First-principles data

BaSnS3 (Pnma), Ba vacancy; r2SCAN+rVV10 with HSE06 band edges (remark: further charges may be stable); transition level ε(4+/2+) measured from the VBM: 0.33 eV; transition level ε(4+/2+) measured down from the CBM: 1.36 eV; transition level ε(2+/0) measured from the VBM: 0.68 eV; transition level ε(2+/0) measured down from the CBM: 1.01 eV; transition level ε(0/2-) measured from the VBM: 0.98 eV; transition level ε(0/2-) measured down from the CBM: 0.71 eV
HfO2 (hafnia) (Pca2_1, #29), Y incorporated on the Hf sublattice (YHf); r2SCAN with HSE06 band edges; transition level ε(0/-) measured from the VBM: 0.81 eV; transition level ε(0/-) measured down from the CBM: 5.28 eV
ordered ZnTe0.5Se0.5 (P-4m2, #115), antisite Te on the Zn sublattice (TeZn); r2SCAN+rVV10 with HSE06 band edges; transition level ε(-/2-) measured from the VBM: 1.56 eV; transition level ε(-/2-) measured down from the CBM: 0.43 eV
tetradymite-type Bi2Te2Se, Pb incorporated on the Bi sublattice (PbBi); r2SCAN+rVV10 with HSE06 band edges; transition level ε(0/-) measured from the VBM: 0.00 eV; transition level ε(0/-) measured down from the CBM: 0.70 eV
PdSeO3 (palladium selenite) (C2/m, #12), H interstitial defect (H_i); HSE06 hybrid DFT (remark: further charges may be stable); transition level ε(+/0) measured from the VBM: 1.61 eV; transition level ε(+/0) measured down from the CBM: 0.58 eV
hexagonal yttrium oxysulphide, Zr incorporated on the Y sublattice (ZrY); r2SCAN with HSE06 band edges; transition level ε(+/0) measured from the VBM: 3.50 eV; transition level ε(+/0) measured down from the CBM: 0.64 eV
ordered Mg0.75Hg0.25S (P-43m, #215), Li incorporated on the Hg sublattice (LiHg); r2SCAN with HSE06 band edges; transition level ε(0/-) measured from the VBM: 0.87 eV; transition level ε(0/-) measured down from the CBM: 2.10 eV
ordered Mg0.125Zn0.875O (P3m1, #156), native O interstitial (O_i); HSE06 hybrid DFT; transition level ε(+/0) measured from the VBM: 0.25 eV; transition level ε(+/0) measured down from the CBM: 2.56 eV; transition level ε(0/2-) measured from the VBM: 2.67 eV; transition level ε(0/2-) measured down from the CBM: 0.15 eV
ordered BeTe0.5Se0.5 (I-42d, #122), Se-site vacancy (VSe); r2SCAN with HSE06 band edges; transition level ε(2+/+) measured from the VBM: 1.35 eV; transition level ε(2+/+) measured down from the CBM: 1.60 eV; transition level ε(+/0) measured from the VBM: 1.44 eV; transition level ε(+/0) measured down from the CBM: 1.52 eV; transition level ε(0/2-) measured from the VBM: 2.54 eV; transition level ε(0/2-) measured down from the CBM: 0.41 eV
novgorodovaite (Ca2(C2O4)Cl2·2H2O), O-site vacancy (VO), site multiplicity 4, Wyckoff letter h, frac. coords 0 0.19 0.5; HSE06 hybrid DFT; transition level ε(2+/0) measured from the VBM: 1.53 eV; transition level ε(2+/0) measured down from the CBM: 3.73 eV
amorphous aluminum-hafnium-oxygen (25 at.% Al, 12.5 at.% Hf and 62.5 at.% O), Si incorporated on the Al site (SiAl), avg. over sites; HSE06 hybrid DFT (remark: this method failed its lab check; a learned potential made the glass); transition level ε(0/-) measured from the VBM: 4.26 eV; transition level ε(0/-) measured down from the CBM: 1.47 eV; transition level ε(+/-) measured from the VBM: 4.59 eV; transition level ε(+/-) measured down from the CBM: 1.14 eV
Y2WO6 (yttrium oxytungstate) (P2_12_12_1, #19), native O interstitial (O_i); r2SCAN with HSE06 band edges; transition level ε(2+/+) measured from the VBM: 1.25 eV; transition level ε(2+/+) measured down from the CBM: 3.74 eV; transition level ε(+/0) measured from the VBM: 1.68 eV; transition level ε(+/0) measured down from the CBM: 3.30 eV; transition level ε(0/2-) measured from the VBM: 2.61 eV; transition level ε(0/2-) measured down from the CBM: 2.37 eV